{"formula": "TlAg2AuBr6", "sg": "P1, triclinic", "xc": "r²SCAN+rVV10", "energy above the hull (EAH) [meV atom⁻¹]": 71, "crystal binding energy relative to isolated atoms [eV per atom]": 2.53, "density ρ [g cm⁻³]": 5.99, "ΔHf (incl. SOC) [eV per atom]": -0.373}
{"formula": "K2SiH5F", "sg": "I4mm, tetragonal", "xc": "r²SCAN", "energy above the hull (EAH) [meV atom⁻¹]": 0.0, "crystal binding energy relative to isolated atoms [eV per atom]": 2.89, "density ρ [g cm⁻³]": 1.80}
{"formula": "CdZn3O4", "sg": "P3m1, trigonal", "xc": "r²SCAN", "energy above the hull (EAH) [meV atom⁻¹]": 56, "crystal binding energy relative to isolated atoms [eV per atom]": 3.59, "density ρ [g cm⁻³]": 6.04}
{"formula": "SrCaMgBr6", "sg": "P-31c, trigonal", "xc": "r²SCAN+rVV10", "energy above the hull (EAH) [meV atom⁻¹]": 31, "crystal binding energy relative to isolated atoms [eV per atom]": 3.76, "density ρ [g cm⁻³]": 3.68}
{"formula": "Bi2Sn3S6", "sg": "C2/m, monoclinic", "xc": "r²SCAN+rVV10", "energy above the hull (EAH) [meV atom⁻¹]": 43, "crystal binding energy relative to isolated atoms [eV per atom]": 3.53, "density ρ [g cm⁻³]": 5.73, "ΔHf (incl. SOC) [eV per atom]": -0.387}
{"formula": "C11H14Cl2F4N2OOs", "sg": "P-1, triclinic", "xc": "r²SCAN+rVV10", "energy above the hull (EAH) [meV atom⁻¹]": 245, "crystal binding energy relative to isolated atoms [eV per atom]": 4.62, "density ρ [g cm⁻³]": 2.50, "ΔHf (incl. SOC) [eV per atom]": -0.484}
{"formula": "NbTcS4", "sg": "Pm", "xc": "r²SCAN+rVV10", "energy above the hull (EAH) [meV atom⁻¹]": 0.0, "crystal binding energy relative to isolated atoms [eV per atom]": 5.34, "density ρ [g cm⁻³]": 4.82}
{"formula": "C12H30N2O14", "sg": "P-1", "xc": "r²SCAN+rVV10", "energy above the hull (EAH) [meV atom⁻¹]": 354, "crystal binding energy relative to isolated atoms [eV per atom]": 4.10, "density ρ [g cm⁻³]": 1.51}
{"formula": "La6IrPd2", "sg": "P21/c, monoclinic", "xc": "r²SCAN", "energy above the hull (EAH) [meV atom⁻¹]": 30, "crystal binding energy relative to isolated atoms [eV per atom]": 4.92, "density ρ [g cm⁻³]": 7.21, "ΔHf (incl. SOC) [eV per atom]": -0.583}
{"formula": "Ag(C2H6N2S)(CN)", "sg": "P-1, triclinic", "xc": "r²SCAN+rVV10", "energy above the hull (EAH) [meV atom⁻¹]": 170, "crystal binding energy relative to isolated atoms [eV per atom]": 4.20, "density ρ [g cm⁻³]": 2.39}
{"formula": "RbLiS", "sg": "P4/nmm", "xc": "r²SCAN", "energy above the hull (EAH) [meV atom⁻¹]": 0.0, "crystal binding energy relative to isolated atoms [eV per atom]": 3.15, "density ρ [g cm⁻³]": 2.93}
{"formula": "TbP5O14", "sg": "P21/c, monoclinic", "xc": "r²SCAN", "remark": "4f levels left out", "energy above the hull (EAH) [meV atom⁻¹]": 0.0, "density ρ [g cm⁻³]": 3.58}
{"formula": "BaAlBO4", "sg": "Cm", "xc": "r²SCAN", "energy above the hull (EAH) [meV atom⁻¹]": 26, "crystal binding energy relative to isolated atoms [eV per atom]": 6.40, "density ρ [g cm⁻³]": 4.19}
{"formula": "Na4Y3NpTe8", "sg": "R-3m, rhombohedral", "xc": "r²SCAN+rVV10", "energy above the hull (EAH) [meV atom⁻¹]": 1, "crystal binding energy relative to isolated atoms [eV per atom]": 4.17, "density ρ [g cm⁻³]": 5.32, "ΔHf (incl. SOC) [eV per atom]": -1.485}
{"formula": "ZnBe3O4", "sg": "I-42m", "xc": "r²SCAN", "energy above the hull (EAH) [meV atom⁻¹]": 83, "crystal binding energy relative to isolated atoms [eV per atom]": 5.59, "density ρ [g cm⁻³]": 4.10}
{"formula": "C11H10CrO3", "sg": "P21/m, monoclinic", "xc": "r²SCAN+rVV10", "energy above the hull (EAH) [meV atom⁻¹]": 266, "crystal binding energy relative to isolated atoms [eV per atom]": 5.09, "density ρ [g cm⁻³]": 1.63}